At the r²SCAN level, Bi3InMo2O12 (C2/c, no. 15) (at a temperature of 600 K) shows a lattice thermal conductivity of 1.1 W m-1 K-1, a lattice thermal conductivity without isotope scattering of 1.1 W m-1 K-1, a phonon thermal conductivity for a grain size of 100 nm of 1.0 W m-1 K-1, a phonon thermal diffusivity of 0.39 mm²/s, a volumetric specific heat at constant volume of 2.69 MJ/(m³ K) and a heat-capacity-weighted mean anharmonic linewidth relative to frequency (%) of 7.2.